monoclinic CrFe3Li4O8 (P2/m, no. 10) by DFT (LDA) (remark: another spin order may be lower) → total magnetic moment per formula unit 14.81 μB